{"compound": "LaScAu2Ga2", "space_group": "P-3m1", "method": "DFT (r2SCAN)", "modulus of the scandium nuclear quadrupole coupling e²Qq/h [MHz]": 8.33, "highest zero-field quadrupole resonance frequency of the Sc nuclei [MHz]": 1.79, "electric field gradient (EFG) Vzz at gallium nuclei [×10²¹ V/m²]": 8.33, "Ga quadrupolar asymmetry parameter ηQ": 0.00, "modulus of the gallium nuclear quadrupole coupling e²Qq/h [MHz]": 34.4, "highest zero-field quadrupole resonance frequency of the Ga nuclei [MHz]": 17.2}
{"compound": "wurtzite ZnTe", "system": "for T = 300 K", "method": "r2SCAN+rVV10", "median free path of the heat carriers [nm]": 330, "median heat-carrier speed [km/s]": 1.9, "median τph (heat carriers) [ps]": 160}
{"compound": "FeGeF4", "space_group": "Pmn21", "method": "r2SCAN+U", "effective mass of electrons along the crystallographic b axis [m0]": 1.1, "effective electron mass in the a direction [m0]": 1.3, "electron effective mass along c [m0]": 1.4}
{"compound": "Ba3In4O9", "space_group": "R32", "system": "holes", "method": "r2SCAN + SOC", "largest ratio of power factor to scattering time at 300 K [×10¹⁰ W/(m K² s)]": 30, "largest ratio of power factor to scattering time at 600 K [×10¹⁰ W/(m K² s)]": 34, "largest ratio of power factor to scattering time at 900 K [×10¹⁰ W/(m K² s)]": 37}